Formula & Symmetry & System & observed & Theory & Calculated E$_g$ [eV] \\
\hline
BaLaLuO4 & Pnma & - & - & HSEsol & 5.1 \\
2H-tin disulfide & P$\bar{3}$m1 & +1% biaxial strain in the (0001) plane & unstrained SnS2 (2H, P-3m1): band gap 2.2 eV (indirect) & GW (G0W0 from PBE) & 1.8 \\